Computed values

| Compound | Symmetry | Theory | Spacing between the uppermost valence band and the next one of like spin [eV] |
|---|---|---|---|
| monoclinic CmBr2Cl | #6 | r2SCAN+rVV10 | 0.01 |